Computed values

Calculations on Mg2Ga9Al (P4/mmm) with DFT (r2SCAN) yield a 400–700 nm absorption cross section per volume of a sphere in water in the small-particle limit of 2.8 μm²/μm³ and a 700–1350 nm absorption cross section per volume of a sphere in water in the small-particle limit of 0.67 μm²/μm³. With DFT (r2SCAN), we obtain for intermetallic Y2RuAu (#225) a N_4d(EF) of Y in states/(eV·Y atom) of 0.45, a N_4d(EF) of Ru in states/(eV·Ru atom) of 0.62 and a N_5d(EF) of Au in states/(eV·Au atom) of 0.099. With r2SCAN+rVV10, we obtain for the cesium lithium thorium telluride Cs3LiTh3Te8 (#166) an average QTAIM charge of Cs of 0.78 e, an average QTAIM charge of Li of 0.91 e, an average QTAIM charge of Th of 2.06 e and an average QTAIM charge of Te of -1.18 e. Calculations on F-site S in Ba2Y(CO3)2F3 (#60) (site 8d at 0.09 0.15 0.58) with r2SCAN with HSE06 band edges (remark: further charges may be stable) yield an unpaired-spin count for q = +3 of 0.00, an unpaired-spin count for q = +1 of 0.00, an unpaired-spin count for q = 0 of 1 and an unpaired-spin count for q = -1 of 0.00. Calculations on an O vacancy in Sm2O2(CN2) (#164) with hybrid DFT (HSE06) (remark: further charges may be stable; 4f levels left out) yield a (-2/-1) level relative to the valence band maximum of 4.80 eV and a (-2/-1) level's depth below the conduction band minimum of 0.25 eV. With DFT (r2SCAN), we obtain for Pt5ZnP (P4/mmm) a modulus of elasticity in shear of 79.8 GPa, an elastic modulus of 215 GPa, a ν of 0.35, a ρ_calc of 17 g/cm^3, an incompressibility K of 233 GPa and a universal anisotropy index A^U of 0.61. Calculations on TlDyI3Br (Pc) with r2SCAN+rVV10 yield a ρ_calc of 5.58 g/cm^3. Calculations on Bi2Se2S (Immm) with r2SCAN+rVV10 yield a principal EFG component Vzz at the S site of -12.0 ×10²¹ V/m², an EFG asymmetry parameter η at the S site of 0.05, an unsigned quadrupole coupling constant (QCC) of S of 20.1 MHz and a highest S NQR frequency of 10.0 MHz. With DFT (r2SCAN), we obtain for CaAg2In (Fm-3m) a ρ_calc of 7.166 g/cm^3, an average nearest-neighbour interatomic distance of 3.033 angstrom, a lattice constant a of 7.004 angstrom and an avg. NN distance at the Ca site (8 neighbors) of 3.033 angstrom. Calculations on La4O4S3 (#38) (at 300 K) with DFT (r2SCAN) yield a phonon frequency at 50% of cumulative κ_lat (grain size 100 nm) of 72 1/cm and a phonon frequency at 90% of cumulative κ_lat (grain size 100 nm) of 310 1/cm. With HSE06 + spin-orbit coupling, we obtain for electrons in Ba2ZnGe2O7 (P-421m) a S (600 K, doping 1e+18 cm⁻³) of -463 μV/K, a S (600 K, doping 1e+19 cm⁻³) of -268 μV/K and a S (600 K, doping 1e+20 cm⁻³) of -104 μV/K. Calculations on amorphous Se0.46Sb0.3Te0.24 with r2SCAN+rVV10 (remark: a learned potential made the glass) yield a harmonic heat capacity at 100 K of 0.192 J/(g K), a harmonic heat capacity at 150 K of 0.216 J/(g K), a harmonic heat capacity at 200 K of 0.226 J/(g K), a harmonic heat capacity at 250 K of 0.231 J/(g K), a harmonic heat capacity at 300 K of 0.234 J/(g K) and a harmonic heat capacity at 400 K of 0.237 J/(g K). With r2SCAN+U, we obtain for ordered K1.875Na0.125NiO2 (#123) a net magnetization of 0.00 μB per atom. Calculations on tetragonal ZnF2(110) with a WC-type MoP(10-10) overlayer with r2SCAN+rVV10 yield a minimum distance across the interface d_min of 1.88 angstrom and a dipole-induced potential shift at the interface of -0.22 eV. With r2SCAN+rVV10, we obtain for monoclinic TaON(11-1) with an orthorhombic CaH2(001) overlayer a work of separation per unit area of 1.62 J/m^2, a minimum distance across the interface d_min of 1.90 angstrom and a dipole-induced potential shift at the interface of -1.47 eV. Calculations on LiMo2SbO8 (#15) with DFT (r2SCAN) yield a calculated spin-orbit-corrected direct band-gap energy of 2.10 eV. Calculations on a (0 0 1)-oriented surface of platinum telluride PtTe5 (#10) with r2SCAN+rVV10 yield a γ_surf of 0.25 J/m^2. With r2SCAN+rVV10 with the gap of HSE06, with independent particles, we obtain for β-tantalum oxide nitride a film extinction coefficient at 633 nm of 0.00 and a n (film, λ = 633 nm) of 2.79. With DFT (r2SCAN), we obtain for intermetallic Mg2Ir2Sn (#71) an occupation n_5d per Ir atom of 8.4, a normalized first moment of the occupied Ir 5d projected density of states about EF of -2.68 eV, an occupation n_5s per Sn atom of 1.5, a normalized first moment of the occupied Sn 5s projected density of states about EF of -8.37 eV, an occupation n_5p per Sn atom of 3.0 and a normalized first moment of the occupied Sn 5p projected density of states about EF of -4.20 eV. Calculations on a neutral Al-on-Ti antisite defect (site 2 of 3) in titanium aluminum nitride Ti5Al2N3 (#166) (40-atom cell) with r2SCAN+rVV10 yield a N(E) within ~0.4 eV of EF of 0.427 states/eV per atom. With r2SCAN + spin-orbit coupling, we obtain for hole transport in Na2MgSi5O12 clinopyroxene (remark: The holes are so heavy that they may hop rather than move in bands, which the calculation assumes) a (S²σ/τ)_max at T = 300 K of 5.3 ×10¹⁰ W/(m K² s), a (S²σ/τ)_max at T = 600 K of 6.7 ×10¹⁰ W/(m K² s) and a (S²σ/τ)_max at T = 900 K of 7.0 ×10¹⁰ W/(m K² s). Calculations on Li on Zn's site in CdZnSe2 (I-42d) (in the growth that favours it most) with r2SCAN+rVV10 with HSE06 band edges yield a defect formation enthalpy with the Fermi energy at midgap of 0.22 eV. With DFT-PBEsol, we obtain for the palladium silver nitride PdAgN2 (#166) a frequency of the lowest Γ-point optical mode (negative values denote imaginary frequencies) of 110.3 1/cm. With DFT (r2SCAN), we obtain for the palladium silver fluoride PdAg2F (#187) an elastic modulus c11 of 151 GPa, an elastic modulus c12 of 90.5 GPa, an elastic modulus c13 of 91.4 GPa, an elastic modulus c33 of 255 GPa and an elastic modulus c44 of 17.8 GPa. Calculations on the copper gold sulfide Cu3AuS2 (#1) with HSE06 + spin-orbit coupling yield a σ/τ (undoped, 600 K) of 8.6e-05 ×10¹⁸ per Ω m s and a σ/τ (undoped, 900 K) of 0.0060 ×10¹⁸ per Ω m s. Calculations on the sodium magnesium tin selenide Na2MgSnSe4 (#5) with r2SCAN+rVV10 yield an occupation n_5s per Sn atom of 1.2, a centroid of the occupied Sn 5s PDOS (E_VBM = 0) of -7.56 eV, an occupation n_5p per Sn atom of 2.1, an occupation n_4p per Se atom of 5.0 and a centroid of the occupied Se 4p PDOS (E_VBM = 0) of -1.54 eV. Calculations on Y3RuPt2In2Sn (#38) with DFT (r2SCAN) yield a net magnetization of 0.00 μB per atom. With DFT (r2SCAN), we obtain for MgPtZn11 (C2/m) a g(EF) of 0.29 per eV per atom. With DFT (r2SCAN), we obtain for intermetallic La3PtCu3 (#44) a g(EF) of 0.83 per eV per atom. With DFT (r2SCAN), we obtain for the copper indium zirconium selenide CuInZrSe3 (#11) a B0 of 36 GPa. Calculations on CsFeF3 (C2/c) with r2SCAN+U yield a Curie point Tc of 48 K, a T_MFA of 78 K, a θCW of -67 K, a magnon band width of 14 meV, a Dsw of 66 meV Å² and an exchange stiffness constant of 0.43 pJ/m. In experiments on CsFeF3 (6H, P63/mmc), the Curie temperature is 60 K and the Curie-Weiss temperature is -85 K. Calculations on NbSbO4 (#52) with DFT (r2SCAN) yield a B0 of 86 GPa.